DFT results

r2SCAN+U gives an oxygen self-interstitial (Oᵢ) in CoY₃O₆ in Cmc2₁, No. 36 a change of the cell's net moment with one O atom added of 0.00 μB.